SnGeB₆ [Imma, orthorhombic] | HSE06 hybrid DFT | computed least direct gap: 1.23 eV | computed band gap with spin-orbit coupling: 0.91 eV | density: 4.66 g/cm³ | energy above competing phases: 72 meV/atom
Tl4Nb2O7 [P-3m1] | r²SCAN with spin–orbit coupling | r2SCAN gap with the coupling: 2.57 eV
SrCo₂Ga₂B (strontium cobalt gallium boride) [P4/mmm, tetragonal] | r2SCAN meta-GGA | electrons per atom (filled shells, B 2p): 2.5 | band centre from the Fermi level (filled shells, B 2p): -3.40 eV
Mg-Zr-Pd-Zn compound MgZr₂Pd₂Zn₂ [C2/m, monoclinic] | r2SCAN meta-GGA | unscreened plasma energy of free electrons: 3.61 eV | least unscreened plasma energy over polarisations: 3.25 eV | lowest plasmon: 13.25 eV | plasmonic quality −ε1/ε2 at 633 nm: 0.26 | sunlight absorbed by an opaque piece: 41 % | daylight through a 10 nm film: 28 %